Computed values

Compound  Symmetry  Functional  Correction by diffusion Monte Carlo to the cohesive energy [eV per atom]
Li<sub>4</sub>P<sub>2</sub>Sr  R-3m, no. 166  diffusion Monte Carlo on cohesion (with LDA's fixed nodes, against r²SCAN)  -0.01